{"compound": "Mg5Zn2", "space_group": "C2/c", "method": "r2SCAN meta-GGA", "absorptive part of the interband relative permittivity at 3 eV": 5.3, "absorptive part of the interband relative permittivity at 5 eV": 1.0}
{"compound": "Cu2NiBS4", "space_group": "I-4", "method": "r2SCAN meta-GGA", "Ni-site Vzz [×10²¹ V/m²]": -0.48, "Ni quadrupolar asymmetry parameter ηQ": 0.00, "absolute value of eQV_zz/h at the nickel nucleus [MHz]": 1.88, "highest pure quadrupole resonance frequency of nickel [MHz]": 0.940, "B-site Vzz [×10²¹ V/m²]": -0.03, "S-site Vzz [×10²¹ V/m²]": 7.15}